Q: What does r2SCANh give for Ba6 O24 Pt1 Sn8 Sr1 in Amm2?
A: The volume of the unit cell (Z = 2) is 1117 Å³.

Q: What does GGA-PBEsol give for Zn4STe3 in I-42m?
A: The volume of the unit cell is 407.5 Å³ and the number of formula units Z is 2.